First-principles data

[GGA-PBEsol] BeZn3TeS3 (R3m): conventional cell volume (hexagonal axes, 24 atoms) = 475.8 Å³
[r2SCAN meta-GGA] CaCu2H5 (#65): volume of the conventional unit cell (16 atoms) = 134.9 Å³, volume per atom = 8.430 Å³
[r2SCAN meta-GGA] GdTi3Te6 (#148): volume of the conventional unit cell (hexagonal axes) = 859.5 Å³, number of atoms in the cell = 30
[PBE+U] SrEu2Au2 (#148): cell volume V (hexagonal axes, 45 atoms) = 1477 Å³, volume per atom = 32.83 Å³